* Ti2Si2O7 (C2/m), (110) surface plane, against: water: band alignment (HSE06, as a correction to r2SCAN) HSE06 driving force for photocatalytic H₂ evolution at pH 7 1.39 eV, HSE06 driving force for water oxidation at pH 7 0.57 eV, HSE06 minimum band-edge margin for overall water splitting at neutral pH 0.57 eV